Rh2NiSb (space group I4/mmm)
functional: r2SCAN meta-GGA
Vzz at the Sb nucleus: -5.86 ×10²¹ V/m²
Sb-site field-gradient asymmetry parameter: 0.38
modulus of the antimony nuclear quadrupole coupling e²Qq/h: 77.0 MHz
highest pure quadrupole resonance frequency of antimony: 22.5 MHz

wurtzite-derived Zn2SbN3 (space group Cmc21)
functional: r2SCAN meta-GGA
shear modulus: 70 GPa
elastic modulus: 181 GPa